Calculated properties

With DFT-HSE06, we obtain for the vacancy-fluorine pair (V_Si–Fᵢ) in zinc-blende SiGe (ordered alloy structure) (remark: v_Si–F_i(+1) can rearrange into a lower defect; F_i(+1) can rearrange into a lower defect; F_i can rearrange into a lower defect) an E_b for V_Si (q = 0) + Fᵢ (q = +1) -> (V_Si–Fᵢ) (q = +1) (positive if bound) of 1.65 eV.

Calculations on orthorhombic intermetallic Ti₅VNiPd [Pmm2, No. 25] ((100) plane strained biaxially by +4.5%) with PET-OMat-S (machine-learned potential) (remark: without LO-TO splitting) yield a maximum zone-center phonon frequency (no LO-TO splitting) of 314 1/cm.

Calculations on tetragonal MgSO₄ [I4₁/amd, No. 141] with DFT-r2SCAN yield a formation enthalpy of -2.05 eV/atom. In experiments on MgSO4 (phase not stated), the formation enthalpy is -1288 kJ/mol (298 K).

Calculations on hexagonal intermetallic RaGa₂ [P6/mmm, No. 191] with DFT-r2SCAN yield an ε_2 at 0.5 eV excluding the intraband (Drude) term of 30, an ε_2 at 0.75 eV excluding the intraband (Drude) term of 26, an ε_2 at 1 eV excluding the intraband (Drude) term of 23, an ε_2 at 1.25 eV excluding the intraband (Drude) term of 26, an ε_2 at 1.5 eV excluding the intraband (Drude) term of 15 and an ε_2 at 2 eV excluding the intraband (Drude) term of 8.4.

Calculations on CaSn2O3 [Pnma] with r2SCAN + SOC yield an intrinsic S at T = 900 K (DOS scattering model) of -927 μV/K.

Calculations on cubic Ru₆Sc₂BC [Fm3̄m, No. 225] with DFT-r2SCAN yield a G-modulus of 123 GPa, a modulus of elasticity of 315 GPa, a transverse contraction ratio of 0.28, a D_calc of 8.80 g/cc, a K of 236 GPa and a Ranganathan–Ostoja-Starzewski anisotropy index of 0.33.

With DFT-r2SCAN, we obtain for monoclinic AuSbO₄ [Cc, No. 9] a vibrational Helmholtz energy A_vib at 50 K of 68 meV atom⁻¹, a vibrational Helmholtz energy A_vib at 100 K of 66 meV atom⁻¹, a vibrational Helmholtz energy A_vib at 200 K of 57 meV atom⁻¹, a vibrational Helmholtz energy A_vib at 298 K of 40 meV atom⁻¹, a vibrational Helmholtz energy A_vib at 600 K of -48 meV atom⁻¹ and a vibrational Helmholtz energy A_vib at 1000 K of -218 meV atom⁻¹.

Calculations on CeHfFe2H6 [R-3m] with DFT-r2SCAN yield a ΔE_hull of 91 meV atom⁻¹, an E_coh per atom of 3.71 eV/atom, a D_calc of 7.70 g/cc and a formation energy with SOC of -0.346 eV/atom.

Calculations on the (203) surface of Li5Ag4AuSc6In4O20 [C2/m] with DFT-r2SCAN (remark: may be polar) yield a specific surface energy of 1.08 J m-2.

With r2SCAN+D3(BJ), we obtain for the (112̄0) facet of rhombohedral Ti₂NAs [R3m, No. 160] (d_slab = 9.4 Å) a specific surface energy of 2.31 J m-2.

Calculations on the hydrogen interstitial in amorphous AlN (site-averaged, E_F − E_VBM = 0, H₂ molecules as the reservoir) with DFT-r2SCAN (remark: the same calculation in HSE06 failed its lab check in oxides; a learned potential made the glass) yield a formation energy in charge state +1 of -1.85 eV, a formation energy in charge state 0 of 0.41 eV and a formation energy in charge state -1 of 2.18 eV.

With DFT-r2SCAN, we obtain for TaPd12Sn3 [P4/mmm] a R at λ = 450 nm of 59 %, a R at λ = 550 nm of 65 %, a R at λ = 633 nm of 65 % and a R at λ = 650 nm of 65 %.

Calculations on orthorhombic MgZr₃N (magnesium zirconium nitride) [Cmcm, No. 63] with DFT-r2SCAN yield a hyperbolic bandwidth of 0.00 eV and an average interband contribution to Im(ε) in the 800–2500 nm range of 28.

With DFT-PBEsol, we obtain for monoclinic Pb₅Ge₃O₈ [Cm, No. 8] an electron effective mass of 0.40 m_0.

With DFT-r2SCAN, we obtain for tetragonal intermetallic HfFePt₂ [P4/mmm, No. 123] a bulk modulus K of 205 GPa.

Calculations on triclinic GaAlIn₄N₄Sb₂ [P1, No. 1] with DFT-r2SCAN yield a wavenumber of the lowest-lying optical phonon at the Brillouin zone centre (negative if imaginary) of 44.61 1/cm.

With DFT-PBEsol, we obtain for full-Heusler AuBa₂Sb a wavenumber of the lowest-lying optical phonon at the Brillouin zone centre (negative if imaginary) of 38.81 1/cm, a directionally averaged lattice thermal conductivity κ_L at 300 K of 0.469 W/mK and a κ_l,avg (300 K, no isotope scattering) of 0.470 W/mK.

With mBEEF, we obtain for the (112̄0) facet of trigonal CaAg₂Se₂ (calcium silver selenide) [P3̄m1, No. 164] (d_slab = 8.6 Å) (remark: doubtful: it includes the strain energy of another functional's geometry) a specific surface energy of 0.46 J m-2.

Calculations on trigonal NaAlW₂O₈ (sodium aluminum tungsten oxide) [P3̄m1, No. 164] with HSE06+BSE yield a lowest direct exciton binding energy of 2.376 eV, an excitation energy of the lowest-lying bright excitonic state of 4.033 eV, an E_onset (α = 10 μm⁻¹) of 4.539 eV, a reflectance at 589 nm of 8.930 % and a RI at 589 nm of 1.852. Experimentally, NaAlW2O8 (orthorhombic) has a refractive index of 1.702 (at 589 nm, greatest principal value).

Calculations on C22H16N6O10Zn [P-1] with r2SCAN+rVV10 yield a ⟨V_Bader⟩(Zn) of 9.6 Å^3, a ⟨V_Bader⟩(C) of 9.6 Å^3, a ⟨V_Bader⟩(O) of 17.1 Å^3, a ⟨V_Bader⟩(N) of 11.1 Å^3 and a ⟨V_Bader⟩(H) of 4.9 Å^3.

With DFT-r2SCAN, we obtain for trigonal CaY₂S₃ (calcium yttrium sulfide) [P3̄m1, No. 164] a bulk modulus K of 83 GPa.

With DFT-HSE06, we obtain for Cl on F's site in MgF2 [Pbcn] an ε(2+/+) − E_v of 0.80 eV, an E_c − ε(2+/+) of 8.87 eV, an ε(+/0) − E_v of 1.93 eV and an E_c − ε(+/0) of 7.73 eV.

Calculations on PtCuAl2 [Fm-3m] with DFT-r2SCAN yield a bare intraband plasma frequency ħω_p of 7.48 eV, a lowest plasmon energy ħω_pl of 19.44 eV, a solar-weighted absorptance of an optically thick sample of 34 %, a visible light transmission (VLT) through a 10 nm film of 25 % and an average interband contribution to Im(ε) in the 800–2500 nm range of 11.

With r2SCAN + SOC, we obtain for hole transport in tetragonal Sn₄GeTe₅ [I4, No. 79] (remark: The undoped crystal's own electrons and holes change the coefficient by 10 μV/K or more up to 10¹⁹ per cm³ at 600 K and up to 10²⁰ at 900 K, and the second set's often at heavier doping and lower temperature too. Those values hang on the gap, and on giving electrons and holes the same relaxation time. r2SCAN usually makes a gap too narrow. HSE06 gives these bands a gap of 0.35 eV) a maximum PF/τ at 300 K with a Seebeck coefficient of at least 100 μV/K in magnitude of 20 ×10¹⁰ W/(m K² s).